Computed values

We ran MACE-MPA-0 (machine-learned potential) on La2RuFeSi2 in P-4m2 and found that its unit cell volume is 125.1 Å³, its number of atoms in the cell is 6 and its volume per atom is 20.85 Å³.
When tetragonal VPb2O4 in No. 139 is calculated with TM, the unit cell volume is 190.0 Å³, the number of atoms in the cell is 14 and the volume per atom is 13.57 Å³.